Compound, Symmetry, Case, Theory, Result
SnSiO4, "I-4, tetragonal", -2.4% uniaxial strain along [001], r²SCAN, E(ε) − E(0) 0.844 meV/atom; uniaxial tensile stress (negative in compression) -0.527 GPa
Cs2AuCl, P4/mmm, -, the Bethe-Salpeter equation (on r²SCAN's bands), Eb^BSE (lowest singlet exciton) 0.204 eV; splitting between the lowest singlet and the lowest bright exciton 0.000 meV; E(first non-dark singlet) − E(S1) 0.000 meV; total oscillator strength of the lowest bright exciton 0.50 per nm³; oscillator strength of the first bright exciton along its strongest polarization direction 1.5 per nm³
CuZn2GaTe4, I-4, -, HSE, theoretical energy band gap 1.46 eV
Li2Cd2Zn, "R-3m, rhombohedral", -, r²SCAN, total magnetic moment per atom 0.00 μB per atom
cubic mercuric fluoride, -, -, r²SCAN+rVV10, total magnetic moment per atom 0.00 μB per atom
TaVN2, "P-6m2, hexagonal", -, optB86b-vdW, lowest zone-center optical phonon frequency (negative if imaginary) 176.2 cm^-1
GdCoIr2B2, "Cmmm, orthorhombic", -, r²SCAN, crystallographic density Dx 13.74 g/cm³; signed distance to the hull of all other phases (positive above) 44 meV/atom; E_coh 6.54 eV/atom; density of states at the Fermi energy 0.22 per eV per atom
Na2CeCl6, "R-3, rhombohedral", -, r²SCAN+rVV10, V/N 27.2 Å^3/atom